Calculated properties

orthorhombic YF3(010) with a tetragonal BaZrN2(001) overlayer by r²SCAN+rVV10 -> work of separation W_sep 0.43 J m⁻², shortest distance across the interface 2.69 Å, potential step due to the interface dipole -0.44 eV
rock-salt LiF(100) with a monoclinic SrBi2O4(100) overlayer by r²SCAN+rVV10 -> work of separation W_sep 0.244 J m⁻², shortest distance across the interface 2.35 Å, potential step due to the interface dipole -0.0963 eV
Cmc21 SrBi2Ta2O9(100) on I-42m Ag2ZnSnS4(001) by r²SCAN+rVV10 -> work of separation W_sep 0.51 J m⁻², shortest distance across the interface 2.49 Å, potential step due to the interface dipole 0.28 eV
P-3m1 Ta2C(01-11) on Pm-3m BaSnO3(100) by r²SCAN+rVV10 (remark: this method failed a lab check: work of separation) -> work of separation W_sep 2.78 J m⁻²
hexagonal Si3N4(10-10) with a rhombohedral Bi2Te2Se(0001) overlayer by r²SCAN+rVV10 -> work of separation W_sep 0.646 J m⁻², shortest distance across the interface 2.22 Å, potential step due to the interface dipole -0.691 eV
R-3m Bi2Te3(0001) on P-3m1 MgAl2C2(0001) by r²SCAN+rVV10 -> work of separation W_sep 0.42 J m⁻², shortest distance across the interface 3.00 Å
orthorhombic Ca3SiO(100) with a monoclinic ZnV2O6(10-1) overlayer by r²SCAN+rVV10 -> work of separation W_sep 1.61 J m⁻², shortest distance across the interface 2.24 Å
cubic ScAl3(111) with a tetragonal Nb4N5(001) overlayer by r²SCAN+rVV10 -> work of separation W_sep 1.76 J m⁻², shortest distance across the interface 1.96 Å, work function difference (Nb4N5 minus ScAl3) -1.24 eV
orthorhombic ZrPtGe(001) with a rhombohedral As(0001) overlayer by r²SCAN+rVV10 -> work of separation W_sep 1.33 J m⁻², shortest distance across the interface 2.41 Å, work function difference (As minus ZrPtGe) -0.05 eV
cubic HfO2(111) with a rhombohedral Ba2NF(01-12) overlayer by r²SCAN+rVV10 -> work of separation W_sep 0.33 J m⁻², shortest distance across the interface 2.94 Å, potential step due to the interface dipole -1.41 eV
Pnma Co2Si(001) on I-42d AgAlTe2(110) by r²SCAN+rVV10 (remark: this method failed a lab check: work of separation) -> work of separation W_sep 1.73 J m⁻²
cubic Mg2Sn(111) with an anti-Ruddlesden-Popper Ca4P2O(101) overlayer by r²SCAN+rVV10 -> work of separation W_sep 1.09 J m⁻², shortest distance across the interface 2.38 Å, potential step due to the interface dipole -1.23 eV
tetragonal ZrS(001) with a β-WP2(010) overlayer by r²SCAN+rVV10 -> work of separation W_sep 0.98 J m⁻², shortest distance across the interface 2.55 Å, work function difference (WP2 minus ZrS) 1.71 eV
tetragonal CdSnAs2(101) with a rhombohedral RbIO3(11-20) overlayer by r²SCAN+rVV10 -> work of separation W_sep 0.35 J m⁻², shortest distance across the interface 2.33 Å, potential step due to the interface dipole -0.52 eV
kagome CoSn(10-10) with an orthorhombic NiGe(001) overlayer by r²SCAN+rVV10 -> work of separation W_sep 2.82 J m⁻², shortest distance across the interface 2.18 Å, work function difference (NiGe minus CoSn) 0.28 eV
tetragonal HfO2(100) with a hexagonal Mg3BN3(10-10) overlayer by r²SCAN+rVV10 -> work of separation W_sep 2.02 J m⁻², shortest distance across the interface 1.98 Å, potential step due to the interface dipole -0.549 eV